Simulation summary

ZnAlP2N5 (space group Cm) / DFT-r2SCAN / V/N: 11 Å³/atom
BaZn2Sb2 (space group Pnma) / HSE06 + SOC / S_undoped(300 K) with DOS scattering: -13 μV/K / S_undoped(600 K) with DOS scattering: -47 μV/K / S_undoped(900 K) with DOS scattering: -54 μV/K
meyerhofferite (CaB3O3(OH)5·H2O) / r2SCAN+rVV10 / number of electrons in occupied 1s states per H atom: 0.4 / band center ε_1s − E_VBM of occupied H states: -6.30 eV / number of electrons in occupied 2p states per B atom: 1.1 / band center ε_2p − E_VBM of occupied B states: -5.02 eV / number of electrons in occupied 2p states per O atom: 5.0 / band center ε_2p − E_VBM of occupied O states: -2.94 eV
K2UO4 (space group I4/mmm), Nb on the U site / DFT-HSE06 (remark: further charges may be stable) / charge-state transition level (+/-) referenced to the VBM: 1.60 eV / charge-state transition level (+/-) under the CBM: 2.32 eV
Fe14CoGa (space group Cmmm) / phonons alone in PBEsol, with the spins held in order, at 300 K / electron mean free path due to electron-phonon scattering at room temperature: 8.1 nm / phonon contribution to the electrical resistivity at room temperature: 17.98 μΩ·cm
Y3O (space group R-3c) / DFT-r2SCAN / V/N: 23 Å³/atom
Pd2MnIn (space group Fm-3m) / DFT-r2SCAN / compression modulus: 137 GPa
Al2BiAsTe4 (space group P2/m) / AM05 / near-Fermi-level density of states (DOS, window half-width ≈ 0.2 eV): 0.478 states/eV per atom